{"compound": "CsK6O2", "space_group": "P-31m", "method": "r2SCAN+rVV10", "conventional cell volume (9 atoms) [Å³]": 496.3, "volume per atom [Å³]": 55.14}